Calculated properties

With r²SCAN, we obtain for Hg1 K2 S2 [I4/mmm] a net magnetization of 0.0 μ_B/atom.

With r²SCAN, we obtain for Co1 Fe1 [P-6m2] (remark: doubtful) a largest atomic spin magnetic moment of 2.804 Bohr magnetons. In experiments on Co1 Fe1 (Pm-3m), the ordered moment is 2.9 μB (for Fe).

With PBE, we obtain for NaOCN [Pnma] a ρ of 1.33 g/cm3 and a cohesive energy Ec of 5.27 eV/atom.

Calculations on B1 Co1 V1 [Pnma] with PBEsol yield a mean atomic volume of 9 Å³/atom.